Simulation summary

At the r²SCAN level, tetragonal HfZrAl2 (P4/mmm) shows an interband ε_2 at 3 eV of 15 and an interband ε_2 at 5 eV of 9.9.
According to r²SCAN, Sr2CuAg4Al5 (Amm2) has an interband ε_2 at 0.5 eV of 87, an interband ε_2 at 0.75 eV of 43, an interband ε_2 at 1 eV of 28, an interband ε_2 at 1.25 eV of 24, an interband ε_2 at 1.5 eV of 26 and an interband ε_2 at 2 eV of 24.
According to r²SCAN, hexagonal YMg2Cu9 (P6_3/mmc) has an interband ε_2 at 3 eV of 8.1 and an interband ε_2 at 5 eV of 5.6.
At the r²SCAN level, orthorhombic Y6Au5Zn (Cmmm) shows an interband ε_2 at 0.5 eV of 78, an interband ε_2 at 0.75 eV of 53, an interband ε_2 at 1 eV of 30, an interband ε_2 at 1.25 eV of 14, an interband ε_2 at 1.5 eV of 9.1 and an interband ε_2 at 2 eV of 8.0.
At the r²SCAN level, cubic Ti3Rh (Pm-3n) shows an interband ε_2 at 3 eV of 12 and an interband ε_2 at 5 eV of 9.4.
According to r²SCAN, tetragonal LaScCu2As4 (P4mm) has an interband ε_2 at 3 eV of 15 and an interband ε_2 at 5 eV of 8.6.
At the r²SCAN level, orthorhombic La3Cu4 (Cmcm) shows an interband ε_2 at 0.5 eV of 105, an interband ε_2 at 0.75 eV of 67, an interband ε_2 at 1 eV of 47, an interband ε_2 at 1.25 eV of 38, an interband ε_2 at 1.5 eV of 31 and an interband ε_2 at 2 eV of 18.
At the r²SCAN level, orthorhombic Fe3Ni5 (Cmmm) shows an interband ε_2 at 3 eV of 16 and an interband ε_2 at 5 eV of 5.0.
At the r²SCAN+rVV10 level, hexagonal BaAgBi (P-6m2) shows an interband ε_2 at 0.5 eV of 1.4, an interband ε_2 at 0.75 eV of 6.4, an interband ε_2 at 1 eV of 6.4, an interband ε_2 at 1.25 eV of 6.3, an interband ε_2 at 1.5 eV of 6.8 and an interband ε_2 at 2 eV of 28.
According to r²SCAN, orthorhombic TiV3B4 (Pmm2) has an interband ε_2 at 3 eV of 18 and an interband ε_2 at 5 eV of 11.
According to r²SCAN, tetragonal Ti3Co2Rh (P4/mmm) has an interband ε_2 at 0.5 eV of 55, an interband ε_2 at 0.75 eV of 36, an interband ε_2 at 1 eV of 28, an interband ε_2 at 1.25 eV of 22, an interband ε_2 at 1.5 eV of 16 and an interband ε_2 at 2 eV of 17.
According to r²SCAN, rhombohedral Sr3Pt8Ga (R3m) has an interband ε_2 at 0.5 eV of 58, an interband ε_2 at 0.75 eV of 33, an interband ε_2 at 1 eV of 25, an interband ε_2 at 1.25 eV of 28, an interband ε_2 at 1.5 eV of 24 and an interband ε_2 at 2 eV of 22.
According to r²SCAN, monoclinic Nb2VC2 (C2/m) has an interband ε_2 at 0.5 eV of 57, an interband ε_2 at 0.75 eV of 38, an interband ε_2 at 1 eV of 35, an interband ε_2 at 1.25 eV of 32, an interband ε_2 at 1.5 eV of 25 and an interband ε_2 at 2 eV of 20.
According to r²SCAN, tetragonal SrIrGe2Si (I4mm) has an interband ε_2 at 0.5 eV of 32, an interband ε_2 at 0.75 eV of 38, an interband ε_2 at 1 eV of 33, an interband ε_2 at 1.25 eV of 39, an interband ε_2 at 1.5 eV of 42 and an interband ε_2 at 2 eV of 15.
According to r²SCAN, trigonal SrMgPt2Ga2 (P-3m1) has an interband ε_2 at 0.5 eV of 19, an interband ε_2 at 0.75 eV of 18, an interband ε_2 at 1 eV of 21, an interband ε_2 at 1.25 eV of 10, an interband ε_2 at 1.5 eV of 11 and an interband ε_2 at 2 eV of 12.
At the r²SCAN level, hexagonal Hf4GeC2Bi (P-6m2) shows an interband ε_2 at 0.5 eV of 48, an interband ε_2 at 0.75 eV of 33, an interband ε_2 at 1 eV of 28, an interband ε_2 at 1.25 eV of 25, an interband ε_2 at 1.5 eV of 22 and an interband ε_2 at 2 eV of 15.
At the r²SCAN level, trigonal Ni31Si12 (P321) shows an interband ε_2 at 3 eV of 9.3 and an interband ε_2 at 5 eV of 8.6.
According to r²SCAN, monoclinic BaAu11Ga (C2/m) has an interband ε_2 at 0.5 eV of 92, an interband ε_2 at 0.75 eV of 67, an interband ε_2 at 1 eV of 50, an interband ε_2 at 1.25 eV of 35, an interband ε_2 at 1.5 eV of 21 and an interband ε_2 at 2 eV of 12.
At the r²SCAN level, BaCa2MgPd (P4/mmm) shows an interband ε_2 at 0.5 eV of 32, an interband ε_2 at 0.75 eV of 28, an interband ε_2 at 1 eV of 23, an interband ε_2 at 1.25 eV of 20, an interband ε_2 at 1.5 eV of 18 and an interband ε_2 at 2 eV of 9.1.
At the r²SCAN level, Ta2Zn3Ge (P63/mmc) shows an interband ε_2 at 0.5 eV of 35, an interband ε_2 at 0.75 eV of 35, an interband ε_2 at 1 eV of 38, an interband ε_2 at 1.25 eV of 34, an interband ε_2 at 1.5 eV of 25 and an interband ε_2 at 2 eV of 24.
According to r²SCAN, tetragonal Zr12In3Al (P4/mmm) has an interband ε_2 at 0.5 eV of 68, an interband ε_2 at 0.75 eV of 66, an interband ε_2 at 1 eV of 50, an interband ε_2 at 1.25 eV of 39, an interband ε_2 at 1.5 eV of 29 and an interband ε_2 at 2 eV of 22.
At the r²SCAN level, Ti2V2Al (I4/mmm) shows an interband ε_2 at 0.5 eV of 43, an interband ε_2 at 0.75 eV of 35, an interband ε_2 at 1 eV of 33, an interband ε_2 at 1.25 eV of 32, an interband ε_2 at 1.5 eV of 31 and an interband ε_2 at 2 eV of 28.
At the r²SCAN level, orthorhombic BaSrPdPt (Amm2) shows an interband ε_2 at 0.5 eV of 41, an interband ε_2 at 0.75 eV of 27, an interband ε_2 at 1 eV of 22, an interband ε_2 at 1.25 eV of 19, an interband ε_2 at 1.5 eV of 17 and an interband ε_2 at 2 eV of 11.
According to r²SCAN, monoclinic VNi8B2 (C2/m) has an interband ε_2 at 3 eV of 14 and an interband ε_2 at 5 eV of 7.8.
According to r²SCAN, orthorhombic BaCuSn2S4 (Cmcm) has an interband ε_2 at 0.5 eV of 7.8, an interband ε_2 at 0.75 eV of 8.4, an interband ε_2 at 1 eV of 5.0, an interband ε_2 at 1.25 eV of 5.0, an interband ε_2 at 1.5 eV of 3.4 and an interband ε_2 at 2 eV of 2.8.
At the r²SCAN level, tetragonal SrHf2Pt2 (I4/mmm) shows an interband ε_2 at 3 eV of 7.9 and an interband ε_2 at 5 eV of 8.0.
According to r²SCAN, orthorhombic BaRhIn4 (Cmcm) has an interband ε_2 at 0.5 eV of 108, an interband ε_2 at 0.75 eV of 61, an interband ε_2 at 1 eV of 41, an interband ε_2 at 1.25 eV of 30, an interband ε_2 at 1.5 eV of 25 and an interband ε_2 at 2 eV of 15.
At the r²SCAN level, orthorhombic W5Mo (Cmmm) shows an interband ε_2 at 0.5 eV of 21, an interband ε_2 at 0.75 eV of 28, an interband ε_2 at 1 eV of 21, an interband ε_2 at 1.25 eV of 17, an interband ε_2 at 1.5 eV of 19 and an interband ε_2 at 2 eV of 26.
At the r²SCAN level, orthorhombic La2Au3Ga (Pmm2) shows an interband ε_2 at 0.5 eV of 97, an interband ε_2 at 0.75 eV of 64, an interband ε_2 at 1 eV of 35, an interband ε_2 at 1.25 eV of 24, an interband ε_2 at 1.5 eV of 17 and an interband ε_2 at 2 eV of 12.
At the r²SCAN level, hexagonal Ta2Be3Al (P6_3/mmc) shows an interband ε_2 at 0.5 eV of 47, an interband ε_2 at 0.75 eV of 55, an interband ε_2 at 1 eV of 35, an interband ε_2 at 1.25 eV of 25, an interband ε_2 at 1.5 eV of 22 and an interband ε_2 at 2 eV of 22.
At the r²SCAN level, orthorhombic SrMgPtZn2 (Imm2) shows an interband ε_2 at 3 eV of 6.4 and an interband ε_2 at 5 eV of 3.4.
At the r²SCAN level, orthorhombic TiNb5 (Cmmm) shows an interband ε_2 at 0.5 eV of 116, an interband ε_2 at 0.75 eV of 51, an interband ε_2 at 1 eV of 26, an interband ε_2 at 1.25 eV of 20, an interband ε_2 at 1.5 eV of 17 and an interband ε_2 at 2 eV of 15.